Calculated properties

Ge₂TeSe₂S₄ in No. 12
functional: HSE06
remark: doubtful: it includes the strain energy of another functional's geometry
enthalpy of mixing ΔH_mix from the C2/m end members Ge₂TeSe₆ and Ge₂TeS₆: 19.56 meV atom⁻¹